* SnZnAsP [I2_12_12_1, #24]: GW (G₀W₀@r²SCAN) theoretical minimum vertical gap between the valence and conduction bands 1.14 eV, quasiparticle residue at the top of the valence band 0.75, CBM quasiparticle weight Z 0.76, theoretical fundamental gap including spin–orbit effects 1.08 eV, theoretical minimum direct band gap with spin-orbit coupling 1.08 eV
* CaMg5(CO3)(PO4)3(OH) [P-1]: HSE06 hybrid DFT theoretical minimum vertical gap between the valence and conduction bands 7.21 eV, theoretical fundamental gap including spin–orbit effects 7.19 eV